Computed values

HSE06 predicts that ScAgCr2O8 (space group I-4m2) has a cell volume (24 atoms) of 300.4 Å³.